Calculated properties

## La9In3N2 (P-3m1, no. 164)
r2SCAN meta-GGA results
ΔE_hull: 34 meV per atom
atomisation energy per atom: 4.55 eV per atom
DOS(EF): 0.64 per eV per atom
bare electronic specific heat coefficient γ: 21.3 mJ/(mol K²)
crystallographic density Dx: 6.64 g cm⁻³

## Ca8IrAu2 (Cm)
r2SCAN meta-GGA results
ΔE_hull: 63 meV per atom
atomisation energy per atom: 3.21 eV per atom
DOS(EF): 0.51 per eV per atom
bare electronic specific heat coefficient γ: 13.2 mJ/(mol K²)
crystallographic density Dx: 4.34 g cm⁻³
spin-orbit-corrected formation energy per atom: -0.418 eV per atom

## YHfRhIr (F-43m, no. 216)
r2SCAN meta-GGA results
ΔE_hull: 87 meV per atom
atomisation energy per atom: 6.64 eV per atom
DOS(EF): 0.60 per eV per atom
bare electronic specific heat coefficient γ: 5.64 mJ/(mol K²)
crystallographic density Dx: 12.61 g cm⁻³
spin-orbit-corrected formation energy per atom: -0.872 eV per atom

## LaCu5Ga7 (Imm2, no. 44)
r2SCAN meta-GGA results
ΔE_hull: 46 meV per atom
atomisation energy per atom: 3.59 eV per atom
DOS(EF): 0.25 per eV per atom
bare electronic specific heat coefficient γ: 7.5 mJ/(mol K²)
crystallographic density Dx: 7.90 g cm⁻³

## NbZnAl2 (I-4m2, no. 119)
r2SCAN meta-GGA results
ΔE_hull: 95 meV per atom
atomisation energy per atom: 4.08 eV per atom
DOS(EF): 0.35 per eV per atom
bare electronic specific heat coefficient γ: 3.32 mJ/(mol K²)
crystallographic density Dx: 5.65 g cm⁻³

## Fe3Rh2 (I4/mmm, no. 139)
r2SCAN meta-GGA results
ΔE_hull: 12 meV per atom
atomisation energy per atom: 5.18 eV per atom
DOS(EF): 0.71 per eV per atom
bare electronic specific heat coefficient γ: 8.30 mJ/(mol K²)
crystallographic density Dx: 9.48 g cm⁻³

## Rb2AgCu2Cl6 (C2/m)
r²SCAN+rVV10 results
ΔE_hull: 38 meV per atom
atomisation energy per atom: 3.19 eV per atom
DOS(EF): 0.33 per eV per atom
bare electronic specific heat coefficient γ: 8.5 mJ/(mol K²)
crystallographic density Dx: 3.57 g cm⁻³

## YBi2Cu2O4Te2 (I4/mmm, no. 139)
r²SCAN+rVV10 results
ΔE_hull: 0.0 meV per atom
atomisation energy per atom: 4.62 eV per atom
DOS(EF): 0.17 per eV per atom
bare electronic specific heat coefficient γ: 4.4 mJ/(mol K²)
crystallographic density Dx: 7.96 g cm⁻³
spin-orbit-corrected formation energy per atom: -1.439 eV per atom

## Mn2Fe5 (P-1, no. 2)
r2SCAN meta-GGA results
ΔE_hull: 112 meV per atom
atomisation energy per atom: 4.14 eV per atom
DOS(EF): 0.72 per eV per atom
bare electronic specific heat coefficient γ: 11.90 mJ/(mol K²)
crystallographic density Dx: 7.46 g cm⁻³

## HfMn3B2 (P6/mmm, no. 191)
r2SCAN meta-GGA results
ΔE_hull: 158 meV per atom
atomisation energy per atom: 5.12 eV per atom
DOS(EF): 0.44 per eV per atom
bare electronic specific heat coefficient γ: 6.24 mJ/(mol K²)
crystallographic density Dx: 9.02 g cm⁻³
spin-orbit-corrected formation energy per atom: -0.377 eV per atom

## LaCoNiGe2 (I-4m2)
r2SCAN meta-GGA results
ΔE_hull: 6 meV per atom
atomisation energy per atom: 4.86 eV per atom
DOS(EF): 0.44 per eV per atom
bare electronic specific heat coefficient γ: 5.25 mJ/(mol K²)
crystallographic density Dx: 7.67 g cm⁻³

## PdPt2Zn (P4/mmm, no. 123)
r2SCAN meta-GGA results
ΔE_hull: 24 meV per atom
atomisation energy per atom: 4.58 eV per atom
DOS(EF): 0.97 per eV per atom
bare electronic specific heat coefficient γ: 9.16 mJ/(mol K²)
crystallographic density Dx: 15.88 g cm⁻³
spin-orbit-corrected formation energy per atom: -0.335 eV per atom